Computed values

Crystal & Symmetry & Method & Magnetic moment [μB per formula unit] \\
\hline
H$_2$Cl$_2$O$_5$ & P1, triclinic & PBE+D3 & 0.00 \\
Ba$_4$Ir$_2$O$_9$ & P6$_3$/mmc, hexagonal & DFT (r2SCAN) & 0.00 \\